Computed values

Crystal, Symmetry, Method, Magnetic moment [μB/formula unit]
rock-salt PbSe, Fm-3m, r2SCAN+rVV10, 0.00
K2Cd2O3, P2_1/c, r²SCAN, 0.00